DFT results

We ran r²SCAN on AgAsSe2 (R-3m, no. 166) and found that its formation energy of the most stable exchange antisite pair is -0.16 eV.
When ScZr9Al2 (P4/mmm) is calculated with r²SCAN, the formation energy of the most stable exchange antisite pair is 0.08 eV.
When LaAl3 (Cmcm) (elements: metals) is calculated with r²SCAN, the formation energy of the most stable exchange antisite pair is 2.22 eV.
We ran r²SCAN on CuZn2AlS4 (I-42m, no. 121) and found that its formation energy of the most stable exchange antisite pair is 0.32 eV.
When Ni6GaSi (P4/mmm) is calculated with r²SCAN, the formation energy of the most stable exchange antisite pair is 0.12 eV.
We ran r²SCAN+rVV10 on Ag2SnTe2S (Cmc2_1, no. 36) and found that its formation energy of the most stable exchange antisite pair is 1.23 eV.
We ran r²SCAN+rVV10 on CaY2O2 (I4/mmm, no. 139) and found that its formation energy of the most stable exchange antisite pair is 1.13 eV.